DFT results

Calculations on electrons in Al1 K3 O3 [No. 12] with HSE06+SOC yield a thermopower S with 1e+18 carriers/cm³ at 300 K of -392 μV/K, a thermopower S with 1e+19 carriers/cm³ at 300 K of -202 μV/K and a thermopower S with 1e+20 carriers/cm³ at 300 K of -63 μV/K. Calculations on electrons in cubic KZnF3 with HSE06+SOC yield a thermopower S with 1e+18 carriers/cm³ at 300 K of -394 μV/K, a thermopower S with 1e+19 carriers/cm³ at 300 K of -204 μV/K and a thermopower S with 1e+20 carriers/cm³ at 300 K of -63 μV/K. With HSE06+SOC, we obtain for electrons in Al2 Mg1 S4 [No. 166] a thermopower S with 1e+18 carriers/cm³ at 300 K of -543 μV/K, a thermopower S with 1e+19 carriers/cm³ at 300 K of -347 μV/K, a thermopower S with 1e+20 carriers/cm³ at 300 K of -169 μV/K and a thermopower S with 1e+21 carriers/cm³ at 300 K of -61 μV/K. Calculations on holes in Ge1 Ir1 Sc1 [No. 62] with r2SCAN+SOC (remark: The undoped crystal's own electrons and holes change the coefficient by 10 μV/K or more up to 10²¹ per cm³ at 300 K, up to 10²¹ at 600 K and up to 10²¹ at 900 K, and the second set's often at heavier doping and lower temperature too. Those values, of which some even have their sign reversed, hang on the overlap, and on giving electrons and holes the same relaxation time. HSE06 gives these bands no gap) yield a thermopower S with 1e+18 carriers/cm³ at 300 K of -3 μV/K, a thermopower S with 1e+19 carriers/cm³ at 300 K of -3 μV/K, a thermopower S with 1e+20 carriers/cm³ at 300 K of -2 μV/K and a thermopower S with 1e+21 carriers/cm³ at 300 K of 7 μV/K. Calculations on electrons in Hf1 N1 P1 Zn1 [No. 166] with HSE06+SOC yield a thermopower S with 1e+18 carriers/cm³ at 300 K of -570 μV/K, a thermopower S with 1e+19 carriers/cm³ at 300 K of -373 μV/K, a thermopower S with 1e+20 carriers/cm³ at 300 K of -182 μV/K and a thermopower S with 1e+21 carriers/cm³ at 300 K of -38 μV/K. Calculations on electrons in C1 F2 Y2 [No. 164] with HSE06+SOC yield a thermopower S with 1e+18 carriers/cm³ at 300 K of -535 μV/K, a thermopower S with 1e+19 carriers/cm³ at 300 K of -339 μV/K, a thermopower S with 1e+20 carriers/cm³ at 300 K of -156 μV/K and a thermopower S with 1e+21 carriers/cm³ at 300 K of -43 μV/K. With HSE06+SOC, we obtain for electrons in Cu2 Hg1 Se2 Si1 Te2 [No. 5] a thermopower S with 1e+18 carriers/cm³ at 300 K of -223 μV/K, a thermopower S with 1e+19 carriers/cm³ at 300 K of -101 μV/K and a thermopower S with 1e+20 carriers/cm³ at 300 K of -56 μV/K. With HSE06+SOC, we obtain for electrons in Ba2 Cl1 Cu1 O2 [No. 166] a thermopower S with 1e+18 carriers/cm³ at 300 K of -632 μV/K, a thermopower S with 1e+19 carriers/cm³ at 300 K of -434 μV/K, a thermopower S with 1e+20 carriers/cm³ at 300 K of -242 μV/K and a thermopower S with 1e+21 carriers/cm³ at 300 K of -79 μV/K. Calculations on holes in Cu6TaNbS8 [P-4m2] with r2SCAN+SOC yield a thermopower S with 1e+18 carriers/cm³ at 300 K of 568 μV/K, a thermopower S with 1e+19 carriers/cm³ at 300 K of 374 μV/K, a thermopower S with 1e+20 carriers/cm³ at 300 K of 206 μV/K and a thermopower S with 1e+21 carriers/cm³ at 300 K of 77 μV/K. Calculations on electrons in CuCdAlTe3 [Cm] with HSE06+SOC yield a thermopower S with 1e+18 carriers/cm³ at 300 K of -246 μV/K, a thermopower S with 1e+19 carriers/cm³ at 300 K of -102 μV/K and a thermopower S with 1e+20 carriers/cm³ at 300 K of -84 μV/K. Calculations on electrons in IrAsP [P21/c] with HSE06+SOC yield a thermopower S with 1e+18 carriers/cm³ at 300 K of -515 μV/K, a thermopower S with 1e+19 carriers/cm³ at 300 K of -319 μV/K, a thermopower S with 1e+20 carriers/cm³ at 300 K of -142 μV/K and a thermopower S with 1e+21 carriers/cm³ at 300 K of -57 μV/K. Calculations on holes in Ba1 Bi2 Mg2 [No. 164] with HSE06+SOC yield a thermopower S with 1e+18 carriers/cm³ at 300 K of 342 μV/K, a thermopower S with 1e+19 carriers/cm³ at 300 K of 179 μV/K and a thermopower S with 1e+20 carriers/cm³ at 300 K of 62 μV/K. With HSE06+SOC, we obtain for electrons in tetragonal TlS [I4/mcm] a thermopower S with 1e+18 carriers/cm³ at 300 K of -466 μV/K, a thermopower S with 1e+19 carriers/cm³ at 300 K of -272 μV/K, a thermopower S with 1e+20 carriers/cm³ at 300 K of -107 μV/K and a thermopower S with 1e+21 carriers/cm³ at 300 K of -47 μV/K. With HSE06+SOC, we obtain for holes in ordered WSe0.5S1.5 [No. 6] a thermopower S with 1e+18 carriers/cm³ at 300 K of 438 μV/K, a thermopower S with 1e+19 carriers/cm³ at 300 K of 245 μV/K, a thermopower S with 1e+20 carriers/cm³ at 300 K of 87 μV/K and a thermopower S with 1e+21 carriers/cm³ at 300 K of 36 μV/K. Calculations on electrons in Sc2VO4(AsO4) [I-4m2] with HSE06+SOC yield a thermopower S with 1e+18 carriers/cm³ at 300 K of -565 μV/K, a thermopower S with 1e+19 carriers/cm³ at 300 K of -368 μV/K, a thermopower S with 1e+20 carriers/cm³ at 300 K of -182 μV/K and a thermopower S with 1e+21 carriers/cm³ at 300 K of -51 μV/K. Calculations on electrons in Bi1 S2 [No. 12] with r2SCAN+SOC (remark: The undoped crystal's own electrons and holes change the coefficient by 10 μV/K or more up to 10¹⁸ per cm³ at 900 K, and the second set's often at heavier doping and lower temperature too. Those values hang on the gap, and on giving electrons and holes the same relaxation time. r2SCAN usually makes a gap too narrow. HSE06 gives these bands a gap of 1.23 eV) yield a thermopower S with 1e+18 carriers/cm³ at 300 K of -402 μV/K, a thermopower S with 1e+19 carriers/cm³ at 300 K of -220 μV/K, a thermopower S with 1e+20 carriers/cm³ at 300 K of -110 μV/K and a thermopower S with 1e+21 carriers/cm³ at 300 K of -48 μV/K. With HSE06+SOC, we obtain for electrons in Sb2 Si1 Te4 [No. 166] a thermopower S with 1e+18 carriers/cm³ at 300 K of -312 μV/K, a thermopower S with 1e+19 carriers/cm³ at 300 K of -183 μV/K and a thermopower S with 1e+21 carriers/cm³ at 300 K of -66 μV/K. With HSE06+SOC, we obtain for electrons in Te [No. 148] a thermopower S with 1e+18 carriers/cm³ at 300 K of -480 μV/K, a thermopower S with 1e+19 carriers/cm³ at 300 K of -291 μV/K, a thermopower S with 1e+20 carriers/cm³ at 300 K of -153 μV/K and a thermopower S with 1e+21 carriers/cm³ at 300 K of -68 μV/K. Calculations on holes in Al1 Ni2 Sb1 Zr2 [No. 122] with HSE06+SOC yield a thermopower S with 1e+18 carriers/cm³ at 300 K of 665 μV/K, a thermopower S with 1e+19 carriers/cm³ at 300 K of 468 μV/K, a thermopower S with 1e+20 carriers/cm³ at 300 K of 284 μV/K and a thermopower S with 1e+21 carriers/cm³ at 300 K of 133 μV/K. With HSE06+SOC, we obtain for electrons in RbC4N5 [P21/c] (remark: The electrons are so heavy that they may hop rather than move in bands, which the calculation assumes) a thermopower S with 1e+18 carriers/cm³ at 300 K of -701 μV/K, a thermopower S with 1e+19 carriers/cm³ at 300 K of -502 μV/K, a thermopower S with 1e+20 carriers/cm³ at 300 K of -302 μV/K and a thermopower S with 1e+21 carriers/cm³ at 300 K of -93 μV/K. With HSE06, we obtain for holes in Na1 Se2 Tb1 [No. 166] a thermopower S with 1e+18 carriers/cm³ at 300 K of 538 μV/K, a thermopower S with 1e+19 carriers/cm³ at 300 K of 343 μV/K, a thermopower S with 1e+20 carriers/cm³ at 300 K of 170 μV/K and a thermopower S with 1e+21 carriers/cm³ at 300 K of 73 μV/K. With r2SCAN+SOC, we obtain for electrons in F6 H6 O2 Zr1 [No. 15] (remark: The electrons are so heavy that they may hop rather than move in bands, which the calculation assumes) a thermopower S with 1e+18 carriers/cm³ at 300 K of -831 μV/K, a thermopower S with 1e+19 carriers/cm³ at 300 K of -632 μV/K, a thermopower S with 1e+20 carriers/cm³ at 300 K of -433 μV/K and a thermopower S with 1e+21 carriers/cm³ at 300 K of -229 μV/K. With r2SCAN+SOC, we obtain for electrons in Al2 Mo1 O9 Sr3 [No. 164] a thermopower S with 1e+18 carriers/cm³ at 300 K of -678 μV/K, a thermopower S with 1e+19 carriers/cm³ at 300 K of -483 μV/K, a thermopower S with 1e+20 carriers/cm³ at 300 K of -303 μV/K and a thermopower S with 1e+21 carriers/cm³ at 300 K of -143 μV/K. Calculations on holes in Ag2 Hg1 I2 S1 [No. 36] with r2SCAN+SOC yield a thermopower S with 1e+18 carriers/cm³ at 300 K of 570 μV/K, a thermopower S with 1e+19 carriers/cm³ at 300 K of 373 μV/K, a thermopower S with 1e+20 carriers/cm³ at 300 K of 188 μV/K and a thermopower S with 1e+21 carriers/cm³ at 300 K of 67 μV/K.